{"compound": "Ag3AsSe4", "space_group": "P-43m, No. 215", "method": "MS2", "unit cell volume (8 atoms) [Å³]": 206.4}
{"compound": "PbOsF6", "space_group": "R-3, No. 148", "method": "r2SCAN meta-GGA", "unit cell volume (hexagonal axes, 24 atoms) [Å³]": 319.3}